First-principles data

formula & space group & system & method & remark & surface energy [J/m²] \\
\hline
Zn2VO4 & P4122 & (110) surface & DFT-r2SCAN & - & 1.0 \\
ZrNiSn (zirconium nickel stannide) & Pnma, orthorhombic & (2 1 0) slab & DFT-r2SCAN & - & 1.5 \\
BaZnOS (barium zinc oxysulfide) & Cmcm, orthorhombic & (0 0 1) slab, terminated by half a layer of BaZnS, with O beneath & DFT-r2SCAN & - & 0.7 \\
YBr2 & I4/mmm & (001) surface & r2SCAN+rVV10 & - & 0.1 \\
Ir3In6Te (iridium indium telluride) & Fmm2, orthorhombic & (3 1 1) slab & DFT-r2SCAN & - & 1.0 \\
As2Te2S & R-3m & (0001) surface, ending in Te over As & r2SCAN+rVV10 & - & 0.2 \\
Y5Ge6 (yttrium germanide) & Cmmm, orthorhombic & (0 1 0) slab, terminated by half a layer of Y, with Ge beneath & DFT-r2SCAN & - & 0.8 \\
KTlGa2Te3 (potassium thallium gallium telluride) & P2/m, monoclinic & (1 0 -1) slab & r2SCAN+rVV10 & - & 0.3 \\
Ti2Sn3O10 & P-421m & (100) surface & DFT-r2SCAN & - & 1.2 \\
KCuZrSe3 & Cmcm & (010) surface, ending in half a plane of K over 2 Se & DFT-r2SCAN & - & 0.3 \\
intermetallic Fe3CoGa (10-11) surface & R-3m, rhombohedral & - & DFT-r2SCAN & - & 2.4 \\
intermetallic TiV4W (3 1 -2) surface & C2/m, monoclinic & - & DFT-r2SCAN & - & 2.5 \\
LaTaO4 (lanthanum orthotantalate) & P4/nbm, tetragonal & (1 1 1) slab & DFT-r2SCAN & - & 0.9 \\
AgPd(SO4)2 (1 0 0) surface & C2/m, monoclinic & O-terminated, with O and S beneath & DFT-r2SCAN & - & 0.3 \\
hexagonal K3Bi & P63/mmc & (21-30) surface & r2SCAN+rVV10 & - & 0.3 \\
intermetallic MoCr3Rh4 (1 0 0) surface & I4/mmm, tetragonal & 9.3 Å film & DFT-r2SCAN & not the ground state; doubtful: it includes the strain energy of another functional's geometry & 2.3 \\
Y3MgRuIr2Zn2 (0 1 0) surface & Amm2, orthorhombic & Y-terminated, with Ir beneath & DFT-r2SCAN & - & 1.5 \\
intermetallic Co8Pt (2 1 1) surface & I4/mmm, tetragonal & - & r2SCAN+rVV10 & - & 2.8 \\
Ba3CaSb2O9 (0 0 1) surface & C2/c, monoclinic & terminated by half a layer of BaO, with O and Sb beneath & DFT-r2SCAN & - & 1.1 \\
pyrochlore samarium stannate (1 1 0) surface & - & - & DFT-r2SCAN & may be polar & 1.7 \\
Dy2Rh6B (dysprosium rhodium boride) & Fm-3m, cubic & (3 3 1) slab & DFT-r2SCAN & - & 2.3 \\
K2CuVSe4 & Fddd & (001) surface & r2SCAN+rVV10 & - & 0.2 \\
weberite-type La3NbO7 (1 1 0) surface & Pnma, orthorhombic & terminated by half a layer of O, with O, O, 2 O, 2 O, 2 La, La2Nb2, 2 La, 2 O, 2 O, O, O, 2 O and O beneath & DFT-r2SCAN & - & 0.8 \\
intermetallic Y6GaAl2 (1 1 0) surface & Immm, orthorhombic & terminated by half a layer of Ga, with Y beneath & DFT-r2SCAN & - & 1.1 \\
CuMgO2 (copper magnesium oxide) & Cmme, orthorhombic & (2 2 1) slab, terminated by half a layer of O, with half a layer of Cu, half a layer of O and Mg2O2 beneath & DFT-r2SCAN & - & 1.6 \\
intermetallic MgHfBi (1 0 0) surface & P4/nmm, tetragonal & 8.7 Å film & DFT-r2SCAN & - & 1.1 \\
Ba3Al2N4 (barium aluminum nitride) & Pnna, orthorhombic & (1 0 0) slab, terminated by 2 Ba, with 2 N and 2 N beneath & DFT-r2SCAN & The ionisation energy lies outside the usual range, so it may be wrong & 0.9 \\
orthorhombic dicalcium silicide (2 1 0) surface & - & - & DFT-r2SCAN & - & 0.8 \\
Sc2CrIrO8 & Cmmm & (010) surface, ending in 2 O over Sc2CrIrO4 & DFT-r2SCAN & - & 0.7 \\
intermetallic LaPd5 (11-20) surface & P6/mmm, hexagonal & - & DFT-PBEsol & - & 1.5 \\
ZnCoMn5N7 & Cm & (100) surface & DFT-r2SCAN & - & 1.3 \\
ScFe4Si2 & Pnnm & (120) surface & DFT-r2SCAN & - & 2.2 \\